tetragonal Y2MoO6 [P4_2/mnm] by r2SCAN => 4d-projected electron count per Y site in the occupied bands 1.1, occupied Y 4d band center relative to the valence band maximum -2.87 eV, 4d-projected electron count per Mo site in the occupied bands 3.3, occupied Mo 4d band center relative to the valence band maximum -4.40 eV, 2p-projected electron count per O site in the occupied bands 4.9, occupied O 2p band center relative to the valence band maximum -2.26 eV
monoclinic AgPbSbS3 [P2_1/c] by r2SCAN => 4d-projected electron count per Ag site in the occupied bands 9.8, occupied Ag 4d band center relative to the valence band maximum -2.98 eV, 6s-projected electron count per Pb site in the occupied bands 1.9, occupied Pb 6s band center relative to the valence band maximum -7.28 eV, 6p-projected electron count per Pb site in the occupied bands 1.5, 5s-projected electron count per Sb site in the occupied bands 1.8
triclinic LiC5H3O2N4·2H2O [P1] by r2SCAN+rVV10 => 2p-projected electron count per C site in the occupied bands 2.1, occupied C 2p band center relative to the valence band maximum -6.02 eV, 2p-projected electron count per O site in the occupied bands 4.9, occupied O 2p band center relative to the valence band maximum -4.20 eV, 2p-projected electron count per N site in the occupied bands 3.6, occupied N 2p band center relative to the valence band maximum -5.07 eV
tetragonal La2PtAg [P4/mmm] by r2SCAN => 5d-projected electron count per La site in the occupied bands 2.2, lanthanum 5d band centre (filled states only, Fermi level at zero) -2.34 eV, 4f-projected electron count per La site in the occupied bands 0.2, lanthanum 4f band centre (filled states only, Fermi level at zero) -2.08 eV, 5d-projected electron count per Pt site in the occupied bands 8.9, platinum 5d band centre (filled states only, Fermi level at zero) -3.38 eV
orthorhombic Y2OSe2 [Pnma] by r2SCAN => 4d-projected electron count per Y site in the occupied bands 1.5, occupied Y 4d band center relative to the valence band maximum -2.87 eV, 2p-projected electron count per O site in the occupied bands 4.9, occupied O 2p band center relative to the valence band maximum -3.51 eV, 4p-projected electron count per Se site in the occupied bands 4.8, occupied Se 4p band center relative to the valence band maximum -1.81 eV
monoclinic Na2PaPuS4 [P2/m] by r2SCAN => 6d-projected electron count per Pa site in the occupied bands 2.4, 5f-projected electron count per Pa site in the occupied bands 1.8, protactinium 5f band centre (filled states only, Fermi level at zero) -1.30 eV, 6d-projected electron count per Pu site in the occupied bands 1.9, 5f-projected electron count per Pu site in the occupied bands 5.5, plutonium 5f band centre (filled states only, Fermi level at zero) -0.95 eV
LaAlTe3 [C2/m] by r2SCAN+rVV10 => 5d-projected electron count per La site in the occupied bands 1.8, 4f-projected electron count per La site in the occupied bands 0.2, occupied La 4f band center relative to the valence band maximum -1.44 eV, 3p-projected electron count per Al site in the occupied bands 1.8, 5s-projected electron count per Te site in the occupied bands 1.7, occupied Te 5s band center relative to the valence band maximum -10.83 eV
hexagonal Ti6In2Si [P-62m] by r2SCAN => 3d-projected electron count per Ti site in the occupied bands 2.9, titanium 3d band centre (filled states only, Fermi level at zero) -1.23 eV, 5s-projected electron count per In site in the occupied bands 1.2, indium 5s band centre (filled states only, Fermi level at zero) -5.96 eV, 5p-projected electron count per In site in the occupied bands 2.7, indium 5p band centre (filled states only, Fermi level at zero) -2.23 eV
orthorhombic Pd2ZrTe4 [Cmcm] by r2SCAN => 5p-projected electron count per Te site in the occupied bands 4.3, tellurium 5p band centre (filled states only, Fermi level at zero) -3.30 eV
monoclinic Sc6SbAs2Te3 [C2/m] by r2SCAN => 4s-projected electron count per As site in the occupied bands 1.6, arsenic 4s band centre (filled states only, Fermi level at zero) -11.59 eV, 4p-projected electron count per As site in the occupied bands 4.1, arsenic 4p band centre (filled states only, Fermi level at zero) -3.51 eV, 5s-projected electron count per Te site in the occupied bands 1.7, tellurium 5s band centre (filled states only, Fermi level at zero) -12.40 eV
monoclinic ordered Rb1.5K0.5O [C2/m] by r2SCAN+rVV10 => 4p-projected electron count per Rb site in the occupied bands 6.0, occupied Rb 4p band center relative to the valence band maximum -10.98 eV, 3p-projected electron count per K site in the occupied bands 6.0, occupied K 3p band center relative to the valence band maximum -13.65 eV, 2p-projected electron count per O site in the occupied bands 5.4, occupied O 2p band center relative to the valence band maximum -0.33 eV
tetragonal Hf2Pd9Te [P4/mmm] by r2SCAN => 5d-projected electron count per Hf site in the occupied bands 2.7, hafnium 5d band centre (filled states only, Fermi level at zero) -3.34 eV, 4d-projected electron count per Pd site in the occupied bands 9.3, palladium 4d band centre (filled states only, Fermi level at zero) -3.07 eV, 5s-projected electron count per Te site in the occupied bands 1.8, tellurium 5s band centre (filled states only, Fermi level at zero) -12.17 eV
hexagonal YPdTl [P-62m] by r2SCAN => 6p-projected electron count per Tl site in the occupied bands 2.2, thallium 6p band centre (filled states only, Fermi level at zero) -2.24 eV
monoclinic La3Al4Ge2 [C2/m] by r2SCAN => 5d-projected electron count per La site in the occupied bands 2.2, lanthanum 5d band centre (filled states only, Fermi level at zero) -1.79 eV, 4f-projected electron count per La site in the occupied bands 0.1, lanthanum 4f band centre (filled states only, Fermi level at zero) -1.69 eV, 3p-projected electron count per Al site in the occupied bands 2.1, aluminum 3p band centre (filled states only, Fermi level at zero) -2.56 eV
tetragonal Mg2TiPt9 [P4/mmm] by r2SCAN => 3d-projected electron count per Ti site in the occupied bands 2.8, titanium 3d band centre (filled states only, Fermi level at zero) -2.97 eV, 5d-projected electron count per Pt site in the occupied bands 9.0, platinum 5d band centre (filled states only, Fermi level at zero) -3.48 eV
Cs8Sb2S [Immm] by r2SCAN+rVV10 => 5p-projected electron count per Cs site in the occupied bands 6.0, occupied Cs 5p band center relative to the valence band maximum -10.03 eV, 5s-projected electron count per Sb site in the occupied bands 1.8, occupied Sb 5s band center relative to the valence band maximum -7.16 eV, 5p-projected electron count per Sb site in the occupied bands 4.8, occupied Sb 5p band center relative to the valence band maximum -0.40 eV
CuPO3F·2H2O [P21/c] by r2SCAN+U+rVV10 => 2p-projected electron count per O site in the occupied bands 5.1, occupied O 2p band center relative to the valence band maximum -3.40 eV, 2p-projected electron count per F site in the occupied bands 5.5, occupied F 2p band center relative to the valence band maximum -5.23 eV
monoclinic AuIn3Sn [C2/m] by r2SCAN => 5d-projected electron count per Au site in the occupied bands 9.5, gold 5d band centre (filled states only, Fermi level at zero) -5.40 eV, 5s-projected electron count per In site in the occupied bands 1.3, indium 5s band centre (filled states only, Fermi level at zero) -4.91 eV, 5p-projected electron count per In site in the occupied bands 1.8, indium 5p band centre (filled states only, Fermi level at zero) -3.53 eV
tetragonal LaMg4Ge2 [P4_2/mnm] by r2SCAN => 4p-projected electron count per Ge site in the occupied bands 3.9, germanium 4p band centre (filled states only, Fermi level at zero) -2.69 eV
orthorhombic BaCu2Ga3 [Cmcm] by r2SCAN => 4p-projected electron count per Ga site in the occupied bands 2.6, gallium 4p band centre (filled states only, Fermi level at zero) -3.21 eV
ScTiV2O6 [R3] by r2SCAN+U => 3d-projected electron count per Sc site in the occupied bands 1.2, occupied Sc 3d band center relative to the valence band maximum -5.28 eV, 3d-projected electron count per Ti site in the occupied bands 1.9, occupied Ti 3d band center relative to the valence band maximum -5.50 eV, 3d-projected electron count per V site in the occupied bands 3.3, occupied V 3d band center relative to the valence band maximum -2.16 eV
orthorhombic Ba4MgGa3 [Pmm2] by r2SCAN => 5p-projected electron count per Ba site in the occupied bands 6.0, barium 5p band centre (filled states only, Fermi level at zero) -14.27 eV, 4s-projected electron count per Ga site in the occupied bands 1.5, gallium 4s band centre (filled states only, Fermi level at zero) -5.84 eV, 4p-projected electron count per Ga site in the occupied bands 3.1, gallium 4p band centre (filled states only, Fermi level at zero) -1.34 eV
monoclinic CaCu3Ga2Ru2O12 [C2/m] by r2SCAN+U => 4d-projected electron count per Ru site in the occupied bands 5.6, occupied Ru 4d band center relative to the valence band maximum -4.35 eV, 2p-projected electron count per O site in the occupied bands 5.0, occupied O 2p band center relative to the valence band maximum -3.56 eV
monoclinic Tl2LaCeS4 [P2/m] by r2SCAN+rVV10 => 5d-projected electron count per Ce site in the occupied bands 1.7, 4f-projected electron count per Ce site in the occupied bands 1.2, occupied Ce 4f band center relative to the valence band maximum -0.30 eV, 3p-projected electron count per S site in the occupied bands 4.6, occupied S 3p band center relative to the valence band maximum -3.10 eV
HoIrSi3 [I4mm] by r2SCAN => 5d-projected electron count per Ho site in the occupied bands 2.2, holmium 5d band centre (filled states only, Fermi level at zero) -3.61 eV, 5d-projected electron count per Ir site in the occupied bands 8.1, iridium 5d band centre (filled states only, Fermi level at zero) -4.20 eV, 3p-projected electron count per Si site in the occupied bands 2.7, silicon 3p band centre (filled states only, Fermi level at zero) -4.62 eV
orthorhombic C8H12S2 [Cmce] by r2SCAN+rVV10 => 2p-projected electron count per C site in the occupied bands 3.2, 1s-projected electron count per H site in the occupied bands 0.7, occupied H 1s band center relative to the valence band maximum -5.94 eV, 3p-projected electron count per S site in the occupied bands 4.2, occupied S 3p band center relative to the valence band maximum -2.71 eV
PtCOI2 [C2/c] by r2SCAN+rVV10 => 5p-projected electron count per I site in the occupied bands 5.2, occupied I 5p band center relative to the valence band maximum -1.91 eV
tetragonal BaIn6Bi2 [P4/mmm] by r2SCAN+rVV10 => 5p-projected electron count per Ba site in the occupied bands 6.0, barium 5p band centre (filled states only, Fermi level at zero) -14.29 eV, 5s-projected electron count per In site in the occupied bands 1.3, indium 5s band centre (filled states only, Fermi level at zero) -4.55 eV, 5p-projected electron count per In site in the occupied bands 1.7, indium 5p band centre (filled states only, Fermi level at zero) -3.67 eV
tetragonal La2MgZn2 [P4/mbm] by r2SCAN => 5d-projected electron count per La site in the occupied bands 2.8, lanthanum 5d band centre (filled states only, Fermi level at zero) -1.39 eV, 4f-projected electron count per La site in the occupied bands 0.1, lanthanum 4f band centre (filled states only, Fermi level at zero) -0.88 eV, 3d-projected electron count per Zn site in the occupied bands 9.9, zinc 3d band centre (filled states only, Fermi level at zero) -7.27 eV
monoclinic Zn2FeSbO6 [P2_1/m] by r2SCAN+U => 3d-projected electron count per Zn site in the occupied bands 9.9, occupied Zn 3d band center relative to the valence band maximum -4.62 eV, 3d-projected electron count per Fe site in the occupied bands 5.6, occupied Fe 3d band center relative to the valence band maximum -5.65 eV, 5s-projected electron count per Sb site in the occupied bands 0.7, occupied Sb 5s band center relative to the valence band maximum -8.53 eV
tetragonal Ba8As5F [I-4] by r2SCAN+rVV10 => 2p-projected electron count per F site in the occupied bands 5.8, occupied F 2p band center relative to the valence band maximum -5.02 eV
tetragonal Tl5AtBr8 [I-4] by r2SCAN+rVV10 => 6s-projected electron count per Tl site in the occupied bands 1.9, occupied Tl 6s band center relative to the valence band maximum -3.60 eV, 6p-projected electron count per Tl site in the occupied bands 0.9, 6p-projected electron count per At site in the occupied bands 4.0, 4p-projected electron count per Br site in the occupied bands 5.3, occupied Br 4p band center relative to the valence band maximum -1.93 eV